DFT results

At the r²SCAN level, CuGaSi2As4 [Pc] shows a volume of the unit cell of 336.6 Å³ and a number of atoms in the cell of 16.

According to MACE-MPA-0 (machine-learned potential), β-Li3TaO4 [C2/c] has a volume of the unit cell (Z = 8) of 620.4 Å³.

According to r2SCAN+rVV10, LiTlCl4 [P-42c] has a volume of the unit cell of 318.1 Å³ and a number of atoms in the cell of 12.

According to LDA, Cu2CdGeS4 [I-42m] has a volume of the unit cell of 303.0 Å³ and a number of formula units Z of 2.